* Ba$_8$CuIn$_2$ (C2/m, #12): DFT (r2SCAN) E_above_hull 38 meV atom⁻¹, cohesion energy 2.50 eV per atom, N(E$_F$) 0.66 per eV per atom, unrenormalised electronic heat capacity coefficient 17.1 mJ/(mol K²), volumetric mass density 4.66 g cm⁻³
* Ba4Th3PuN8 (R-3m): DFT (r2SCAN) E_above_hull 47 meV atom⁻¹, cohesion energy 5.54 eV per atom, N(E$_F$) 0.01 per eV per atom, unrenormalised electronic heat capacity coefficient 0.3 mJ/(mol K²), volumetric mass density 8.54 g cm⁻³, formation enthalpy with spin-orbit coupling -1.334 eV per atom